ZrRhPtAu (Pmmm) by r2SCAN+SOC → cell volume 65.32 Å³, number of formula units Z 1
Ni5P3Y2 (#36) by r²SCAN → cell volume 577.2 Å³, number of atoms in the cell 40